Computed values

Zn$_2$SnS$_4$ (No. 121) by HSE06 => theoretical E$_{gap}$ 2.8 eV